Calculated properties

WC run on TiNbMo6 [P4/mmm] finished: computed band gap = 0.0 eV
r2SCAN+D3(BJ) run on ZrVI6 [P-31m], P = 2 GPa (remark: not the ground state) finished: computed band gap = 0.5 eV